First-principles data

magnesium germanium nitride [Cm, No. 8], Ce_Mg, Wyckoff 2a, (x, y, z) = (0.25, 0, 0.75), μi fixed by the compound's decomposition products / r2SCAN with HSE06 band edges (remark: further charges may be stable) / formation energy with Fermi level in mid gap 2.22 eV